DFT results

Within HISS+SOC, the (010) surface of Sc3PTe [P21/m] (5.8 Å film) is found to have an electron work function of 3.22 eV.
Within r2SCAN meta-GGA, an alpha-AsRh<sub>2</sub>(111) slab (terminated by Rh over As) is found to have an electron work function of 4.69 eV.
Within r2SCAN meta-GGA, an O<sub>5</sub>SrTiV(100) slab [C2/c] (terminated by O over O and SrTiVO) is found to have an electron work function of 3.89 eV.
a P<sub>2</sub>Se<sub>3</sub>TeY<sub>6</sub>(001) slab [C2/m] (terminated by Te over Y) was studied in r2SCAN meta-GGA, where its electron work function equals 4.13 eV.
Within r2SCAN meta-GGA, a B20 GaPt(201) slab is found to have an electron work function of 4.80 eV.
Within r2SCAN meta-GGA, an AlPdTi(0001) slab [P6<sub>3</sub>/mmc] (terminated by a half-occupied layer of Ti over PdAl) is found to have an electron work function of 3.58 eV.
an AlGa<sub>2</sub>Sc(221) slab [P4/mmm] was studied in r2SCAN meta-GGA, where its electron work function equals 4.04 eV.
Within r2SCAN meta-GGA, a P<sub>3</sub>Pd<sub>4</sub>Pr<sub>2</sub>(112) slab [I-4m2] is found to have an electron work function of 4.05 eV.
a Hf<sub>2</sub>Hg(103) slab [I4/mmm] (terminated by Hf<sub>2</sub>Hg over Hf<sub>2</sub>Hg) was studied in r2SCAN meta-GGA, where its electron work function equals 4.34 eV.
a Fe<sub>2</sub>HfSi<sub>2</sub>(010) slab [Pbcm] (terminated by Fe over Si) was studied in r2SCAN meta-GGA, where its electron work function equals 4.30 eV.
Within r2SCAN meta-GGA, a PdSnY(001) slab [Pnma] (terminated by Y over PdSn) is found to have an electron work function of 3.20 eV.
an AgSe<sub>4</sub>Te(110) slab [P2/c] (film thickness 11.9 Å) was studied in r2SCAN meta-GGA, where its electron work function equals 5.02 eV.